Task: estimate the r²SCAN+D4 result for monoclinic CdLi4N2 in #12 (+1.2% biaxial strain in the (0001) plane).
Answer: average volume per atom 11.1 Å³ per atom

Task: estimate the r2SCAN result for hexagonal Ga2NiTi6 in #189.
Answer: maximum sphere-projected spin moment 0.79 Bohr magnetons

Q: What does r2SCAN give for hexagonal Ni3W2Si in #194?
A: The ρ × λ (worst axis) is 15.7 ×10⁻¹⁶ Ω m² and the transport spin polarisation is -3 %.

Task: estimate the r²SCAN+rVV10 result for trigonal Bi4SnSe7 in #164.
Answer: minimum optical phonon frequency ω_min at the Γ point (imaginary modes negative) 15.68 1/cm

Q: What does r²SCAN shifted to the HSE06 gap give for orthorhombic ScBaLiSe3 in #63?
A: The computed E_onset − E_g is 0.58 eV, the optical absorption edge at 10 μm⁻¹ (direct transitions only) is 3.20 eV, the coefficient of direct absorption for 589 nm light is 0.00 per μm and the theoretical maximum power conversion efficiency of a 0.5 μm thick solar cell from direct absorption is 9.5 %.

Q: What does HSE06+SOC give for CB electrons in monoclinic Ca3Ge2P4 in #14?
A: The maximum PF/τ at 300 K is 10 ×10¹⁰ W/(m K² s), the maximum PF/τ at 600 K is 29 ×10¹⁰ W/(m K² s) and the maximum PF/τ at 900 K is 44 ×10¹⁰ W/(m K² s).

Q: What does r²SCAN+rVV10 give for non-crystalline BCN:H (40 at.% B, 26 at.% C, 29 at.% N and 5 at.% H, 2.965 g/cc) (remark: a learned potential made the glass; the glass is under strong stress)?
A: The electronic dielectric constant is 6.94 and the static dielectric constant ε_0 is 11.5.

Q: What does PBEsol give for rhombohedral Al3GaBAs5 in #160 (-0.75% biaxial strain in the (0001) plane)?
A: The minimum optical phonon frequency ω_min at the Γ point (imaginary modes negative) is 45.60 1/cm.

Task: estimate the r2SCAN result for BaAl4O7 in Pmn21 (remark: signs depend on the cell's orientation).
Answer: electronic contribution to the Pockels coefficient r33 0.06 pm/V, electronic contribution to the Pockels coefficient r13 0.02 pm/V, electronic contribution to the Pockels coefficient r23 -0.08 pm/V, electronic contribution to the Pockels coefficient r51 0.02 pm/V and electronic contribution to the Pockels coefficient r42 -0.08 pm/V

Task: estimate the HSE06 result for PbRuO3 in Pnma.
Answer: total magnetic moment per atom 0.40 μB/atom

Task: estimate the PBEsol result for the trigonal AlCuW(11-20) surface in #151 (8.8 Å film).
Answer: E_surf 2.22 J m⁻²

Q: What does Boltzmann equation in r²SCAN give for orthorhombic MgGe2O3 in #62?
A: The average phonon broadening relative to mode frequency at 300 K from the BTE with the r2SCAN functional is 24.80 %.

Task: estimate the r2SCAN result for CaAl4Ti5N10 in P3m1 (spin-orbit: if heavy).
Answer: α²F-weighted log-average phonon energy from r2SCAN, including any correction for SOC 26.9 meV, clean-limit λ_L (r2SCAN, SOC-corrected where applicable) 88 nm, clean-limit coherence length (r2SCAN, with any SOC correction) 14 nm, relative spread of the superconducting gap over the Fermi surface (r2SCAN, with any SOC correction) 21 % and product λ⟨ω²⟩ of EPC constant and mean square phonon frequency in r2SCAN, with any SOC correction 1335 meV²

Q: What does r2SCAN give for tetragonal Rh4FeTiMg2 in #123?
A: The avg. Im ε_inter for λ from 800 to 2500 nm is 38.

Q: What does r2SCAN give for monoclinic CuFeLa3 in #12?
A: The total magnetic moment per atom is 0.55 μB/atom.

Task: estimate the r2SCAN result for walstromite (Ca2BaSi3O9) (at 300 K).
Answer: cubic anharmonic force as a percentage of the harmonic force at classical thermal displacements 14, percentage contribution of four-phonon processes to the scattering of heat-carrying phonons 9 and coherences' conductivity κ_C as a percentage of total lattice thermal conductivity 16